{"formula": "cubic Ga1 Ge1 Ni2", "sg": "Fm-3m", "case": "spin-orbit: if heavy", "xc": "anisotropic Eliashberg theory in r²SCAN", "anisotropic Eliashberg Tc (r2SCAN, with any spin-orbit correction) [K]": 4.5}